{"formula": "LaNaSe4", "sg": "P4/nbm", "case": "temperature: 600, carriers: electrons, doping: 19", "xc": "r2SCAN meta-GGA", "inverse electron lifetime due to polar phonons in the impurity-free crystal at 600 K [per ps]": 253.7, "conduction-band deformation potential [eV]": 0.9, "optical dielectric constant (AMSET input)": 7.1}